Simulation summary

At the r²SCAN+rVV10 level, P₁₅Sn (P1̄) shows a mean Bader effective charge QB of Sn of 0.74 e and a mean Bader effective charge QB of P of -0.05 e.